DFT results

crystal  symmetry  system  theory  remark  result  experiment
cubic Ca2FeH6  Fm-3m  -  r2SCAN+rVV10  -  volume 9.3 Å³/atom  -
trigonal Rb3CaPb2F9  P-3m1  -  r2SCAN shifted to the HSE06 gap  -  onset of direct absorption at 1 per μm 5.31 eV; calculated onset above band gap 0.04 eV; onset of direct absorption at 10 per μm 5.56 eV; direct absorption at 589 nm 0.00 per μm; efficiency of an ideal solar cell 0.5 μm thick by direct absorption 0.0 %  -
rhombohedral Mg5Nb3N8  R-3m  -  r2SCAN meta-GGA  -  absorption of a small sphere in water (400 to 700 nm) 6.1 μm²/μm³; absorption of a small sphere in water (700 to 1350 nm) 8.4 μm²/μm³  -
2H-SiC  -  -3% uniaxial strain parallel to [0001]  vdW-DF2  -  energy relative to the unstrained cell 15.84 meV/atom; uniaxial stress, positive in tension -15.47 GPa  -
orthorhombic ScTiNi  Pnma  (001) facet, 14.7-Å-thick slab  r2SCAN meta-GGA  -  mean distance to the nearest neighbour 2.396 Å; distance between the film's outermost nuclei 13.63 Å; shortest distance between two atoms 2.287 Å  -
monoclinic Li3Cu2O4  C2/m  neutral point defect V(Li), Wyckoff 4i, x = 0.36, y = 0, z = 0.63, lithium-rich growth  r2SCAN meta-GGA  Another defect let the crystal relax to a form that is 2 meV per atom lower, so the crystal may be unstable, though in a metal so small a gain may come from the sampling of k-points  unrelaxed formation energy 3.59 eV  -
hexagonal ZnTe  P6422  electrons as charge carriers  HSE06 + spin-orbit coupling  -  highest power factor over relaxation time (300 K) 6.7 ×10¹⁰ W/(m K² s); highest power factor over relaxation time (600 K) 27 ×10¹⁰ W/(m K² s); highest power factor over relaxation time (900 K) 54 ×10¹⁰ W/(m K² s)  -
tetragonal Zn2TeS  P-4m2  -  r2SCAN meta-GGA  signs depend on the cell's orientation  electrons' part of the Pockels coefficient (r51) -2.04 pm/V; electrons' part of the Pockels coefficient (r13) -2.04 pm/V  -
orthorhombic CdBeS2  Pmc21  (100) facet, terminated by BeS over CdS, from the bulk band edges  r2SCAN meta-GGA  -  surface ionization energy 6.40 eV  -
rhombohedral Sc3RhS6  R-3  -  r2SCAN meta-GGA  -  electron density of states mass 2.5 m_e; effective density of conduction states at 300 K 9.6e+19 per cm³; distance to the next conduction band 0.26 eV; hole mass 1.1 m_e; hole density of states mass 1.7 m_e; effective density of valence states at 300 K 5.6e+19 per cm³  -
Ca2SnS3  Immm  -  r2SCAN meta-GGA  -  bulk modulus 60 GPa  -
rhombohedral Na3PO3Se  R3c  -  r2SCAN meta-GGA  -  distance to the next valence band 0.00 eV  -
Y3InO6  Cmc21  electrons  r2SCAN + spin-orbit coupling  -  Seebeck coefficient at 300 K (doping 1e+18 per cm³) -402 μV/K; Seebeck coefficient at 300 K (doping 1e+19 per cm³) -212 μV/K; Seebeck coefficient at 300 K (doping 1e+20 per cm³) -69 μV/K  -
monoclinic BaV2SiO8  C2/m  -  r2SCAN meta-GGA  -  mean electron effective mass 3.10 m_e  -
GdAlO3 perovskite  -  -  PBE0  -  formation energy -3.42 eV/atom  formation enthalpy -1785 kJ/mol, or -3.7001 eV/atom (perovskite, 298 K)
monoclinic Ti2CoGe2  C2/m  -  r2SCAN meta-GGA  -  nearest neighbours (Co–Ge) 2.27 Å; nearest neighbours (Ti–Co) 2.61 Å; nearest neighbours (Ti–Ge) 2.61 Å  -
tetragonal Mg3BeN2O  P4/mmm  -  r2SCAN meta-GGA  -  volume 10.2 Å³/atom  -
monoclinic NiAu6Zn2  C2/m  -  r2SCAN meta-GGA  -  plasma frequency 6.33 eV; rms Fermi velocity 9.16 ×10⁵ m/s; resistivity times mean free path 11.7 ×10⁻¹⁶ Ω m²; lowest plasma frequency 4.69 eV; highest plasma frequency 7.25 eV; resistivity times mean free path along best axis 8.93 ×10⁻¹⁶ Ω m²  -
triclinic CsH3P2O6  P-1  (011) facet, terminated by 2 H over half a plane of O and O, from the bulk band edges  HSE06 hybrid DFT  -  surface electron affinity -0.17 eV  -
monoclinic Pd(SO4)2  C2/m  absolute temperature 600 K  r2SCAN+rVV10  -  frequency below which heat is carried in 100 nm grains (50%) 81 cm-1  -
monoclinic Ba2CaSnSe4  P2/m  -  r2SCAN+rVV10  has imaginary modes  most imaginary phonon frequency -33 cm-1; highest phonon frequency 212 cm-1; highest longitudinal phonon frequency at gamma 212 cm-1  -
monoclinic Nb9O21(AsO4)  C2  (11-1) facet  r2SCAN meta-GGA  -  surface energy 0.89 J/m2  -
Sc2Pd12Ge7  P-6  -  r2SCAN meta-GGA  -  states at the Fermi level 0.29 per eV per atom  -
SrPtOsO6  P312  -  r2SCAN shifted to the HSE06 gap  -  refractive index at long wavelengths 2.70; electronic permittivity 7.32; refractive index at 589 nm 2.50; birefringence at long wavelengths 0.600; birefringence at 589 nm 0.658; onset of direct absorption at 1 per μm 1.43 eV  -